Calculated properties

In16PbSe7S16 in C2 by HSE06 -> volume of the conventional unit cell 5040 Å³, number of atoms in the cell 160
KCuO in I4/mmm by PBE -> volume of the conventional unit cell (Z = 8) 492.0 Å³
CaLiP7 in P2_13 by HSE06 -> volume of the conventional unit cell (Z = 4) 869.4 Å³, volume per atom 24.15 Å³
MoW2O9 in Cmmm by PBE -> volume of the conventional unit cell (24 atoms) 366.4 Å³, volume per atom 15.27 Å³
TiAl3-type Pt3V by HSEsol -> volume of the conventional unit cell (8 atoms) 115.4 Å³, volume per atom 14.43 Å³
Zn3Cd3SSe5 in P3m1 by RPBE -> volume of the conventional unit cell (Z = 1) 322.7 Å³
KO3 in I4/mcm by SevenNet-l3i5 (machine-learned potential) -> volume of the conventional unit cell 562.9 Å³, number of formula units Z 8
Lu3O4Cl in P4/mmm by r2SCAN -> volume of the conventional unit cell 127.8 Å³, number of atoms in the cell 8
CoSc2 in I4/mcm by revPBE+D3 -> volume of the conventional unit cell (12 atoms) 211.1 Å³, volume per atom 17.59 Å³
CrNb2Hf2N5 in I4/mmm by PBEsol -> volume of the conventional unit cell (Z = 2) 210.8 Å³
MgNa2GeO4 in Pc by HSE06 -> volume of the conventional unit cell 214.9 Å³, number of atoms in the cell 16
MoW5Ta in Fmm2 by EAM (force field) -> volume of the conventional unit cell 450.8 Å³, number of atoms in the cell 28
Ga3RuMn2 in P4/mmm by PET-OMat-S (machine-learned potential) (remark: doubtful: it relaxed to a cell whose proportions differ from the given one's by over 8%) -> volume of the conventional unit cell (6 atoms) 82.96 Å³, volume per atom 13.83 Å³
ZrNb3O6 in R-3 by r2SCAN -> volume of the conventional unit cell (hexagonal axes, 60 atoms) 843.5 Å³
VTl2F5 in P4/mmm by r2SCAN -> volume of the conventional unit cell 151.8 Å³, number of atoms in the cell 8, volume per atom 18.97 Å³
Ca3Tl3Se2SCl3 in Cm by SCAN+rVV10 -> volume of the conventional unit cell (24 atoms) 690.7 Å³, volume per atom 28.78 Å³
ordered Mg0.5Hg1.5In in P-6m2 by r2SCAN -> volume of the conventional unit cell 145.7 Å³, number of atoms in the cell 6
Be2GeON2 in I-4m2 by r2SCAN -> volume of the conventional unit cell 101.3 Å³, number of atoms in the cell 12
MoSeS in P3m1 by vdW-DF3-opt2 -> volume of the conventional unit cell (3 atoms) 56.34 Å³, volume per atom 18.78 Å³
Fe4Cu3YbO12 in Im-3 by r2SCAN+U -> volume of the conventional unit cell 398.0 Å³, number of formula units Z 2
SnZn in P-6m2 by HSE06 -> volume of the conventional unit cell 44.87 Å³, number of formula units Z 1
Sn3Si6C in Imm2 by r2SCAN+D3(BJ) -> volume of the conventional unit cell 430.5 Å³, number of atoms in the cell 20
Li2GeMoO6 in R3 by r2SCAN -> volume of the conventional unit cell (hexagonal axes) 306.3 Å³, number of atoms in the cell 30
Ir2TiZr5 in P-4m2 by r2SCAN -> volume of the conventional unit cell 152.6 Å³, number of formula units Z 1, volume per atom 19.07 Å³